| crystal | symmetry | method | volume of the unit cell [Å³] | number of formula units Z | volume per atom [Å³] |
|---|---|---|---|---|---|
| S4SiSr2 | Ama2, no. 40 | DFT-r2SCAN | 710.0 | 4 | 25.36 |